DFT results

MACE-MPA-0 (machine-learned potential) gives Bi2ScAlO6 (R3) a volume of the unit cell (hexagonal axes, 30 atoms) of 388.0 Å³.
r2SCAN+D3(BJ) predicts that Hf3ZrS8 (P-3m1) has a unit-cell volume of 269.3 Å³ and a number of formula units Z of 1.
r2SCAN+rVV10 predicts that Cs4TeI2 (Cmmm) has a unit cell volume (Z = 2) of 931.8 Å³.
rVV10 predicts that C5H4N2O3S2 (P-1, no. 2) has a volume of the conventional unit cell (32 atoms) of 348.4 Å³.
r2SCAN predicts that Sr2NiPdSe4 (C2/m, no. 12) has a unit cell volume of 406.0 Å³, a number of atoms in the cell of 16 and a volume per atom of 25.38 Å³.
MACE-MPA-0 (machine-learned potential) predicts that cubic double perovskite Sr2CaWO6 has a unit cell volume (Z = 4) of 585.7 Å³ and a volume per atom of 14.64 Å³.
r2SCAN+rVV10 gives PrInO3 (Pnma) a unit-cell volume (20 atoms) of 274.8 Å³.
r2SCAN predicts that ZrSb (Cmcm) has a unit-cell volume (24 atoms) of 570.7 Å³ and a volume per atom of 23.78 Å³.
PBEsol predicts that ZrRhPdPt (Pmmm, no. 47) has a unit cell volume (Z = 1) of 61.79 Å³.
PET-OMat-S (machine-learned potential) predicts that La6InAgZn4 (I4/mmm, no. 139) has a conventional cell volume of 663.1 Å³ and a number of formula units Z of 2.
PBEsol gives BaCo2Ge2 (I4/mmm, no. 139) a unit cell volume of 188.1 Å³, a number of atoms in the cell of 10 and a volume per atom of 18.81 Å³.
r2SCAN+rVV10 gives Ni5Sn (Cmmm, no. 65) a conventional cell volume of 141.2 Å³ and a number of atoms in the cell of 12.